Simulation summary

As1 Ca1 Rb1 in P4/nmm by LDA => cell volume 194.6 Å³, number of formula units Z 2
Mn in Fm-3m by PBE => cell volume 43.24 Å³, number of atoms in the cell 4, volume per atom 10.81 Å³
C20 F18 N4 in P-1 by rVV10 => cell volume 498.8 Å³, number of atoms in the cell 42
wurtzite GaN in P63mc by PBEsol => cell volume 45.51 Å³, number of atoms in the cell 4
barite-type BaCrO4 by vdW-DF-cx => cell volume (Z = 4) 362.4 Å³, volume per atom 15.10 Å³
Cr1 Pd3 Pt4 in I4/mmm by r2SCAN => cell volume 238.4 Å³, number of atoms in the cell 16
Cl1 I1 Sn1 in P2_1/c by rev-vdW-DF2 => cell volume 381.7 Å³, number of atoms in the cell 12
MgZnGe2O6 in C2/c by SevenNet-l3i5 (machine-learned potential) => cell volume 466.0 Å³, number of formula units Z 4
C1 Sb1 Th1 in P4/nmm by r²SCAN+rVV10 => cell volume 148.4 Å³, number of formula units Z 2
Cr3 Rb1 S5 in C2/m by r2SCAN => cell volume 704.5 Å³, number of atoms in the cell 36, volume per atom 19.57 Å³
TiMnH in R3 by r2SCAN => cell volume (hexagonal axes) 297.5 Å³, number of atoms in the cell 27
NdRu2O5 in Pnma by r2SCAN => cell volume (32 atoms) 368.6 Å³
Au7 Cu1 in Fmmm by PET-OMat-S (machine-learned potential) => cell volume (Z = 4) 552.7 Å³, volume per atom 17.27 Å³
Na2CdSnS4 in C2 by optB86b-vdW => cell volume 421.4 Å³, number of formula units Z 2, volume per atom 26.34 Å³
C3 Mn1 N3 Rb1 in Fm-3m by SevenNet-0 (machine-learned potential) => cell volume 1026 Å³, number of formula units Z 8, volume per atom 16.03 Å³
Cu1 La2 Ni4 Si3 in P-4m2 by SevenNet-0 (machine-learned potential) => cell volume (10 atoms) 161.9 Å³